GGA-PBEsol gives Sr3HfTiMnO9 in P3m1 an E_form of -3.06 eV/atom.
r2SCAN meta-GGA gives CoRh₂V in P4/mmm an E_form of -0.29 eV/atom.
r2SCAN+U predicts that Sr2CoPdO6 in P-1 has an E_form of -1.81 eV/atom.
r2SCAN+rVV10 predicts that Sr11InSb9 in Iba2 has an E_form of -1.23 eV/atom.
r2SCAN meta-GGA gives BiPd in P2₁/c an E_form of -0.26 eV/atom.
optB86b-vdW gives Cl₂O₂S in Fdd2 an E_form of -0.83 eV/atom.
r2SCAN meta-GGA gives a statistically disordered mixed crystal of Mn₀.₅Al₀.₅B₂ in P6/mmm an E_form of -0.15 eV/atom.
r2SCAN meta-GGA predicts that K2CaP2O7 in P21/c has an E_form of -2.74 eV/atom.
WC predicts that AuGa₂Pt in P3̄m1 (remark: doubtful: it includes the strain energy of another functional's geometry) has an E_form of -0.37 eV/atom.
r2SCAN meta-GGA gives AlB2P2N in P3m1 an E_form of -0.79 eV/atom.
r2SCAN meta-GGA gives Hf2VNi2Pd2As4 in Pm an E_form of -0.71 eV/atom.
r2SCAN meta-GGA gives Rh₂Sc₅ in C2/c an E_form of -0.62 eV/atom.
r2SCAN meta-GGA gives F₃OPd₂ in Pm an E_form of -1.11 eV/atom.
r2SCAN meta-GGA gives Ga₄PdPt in P4/mmm an E_form of -0.53 eV/atom.
r2SCAN+U predicts that MgTiO(BO3) in Pmc21 has an E_form of -3.02 eV/atom.
HSE06 hybrid DFT predicts that Co₅S₆Ti in P3̄1m has an E_form of -0.40 eV/atom.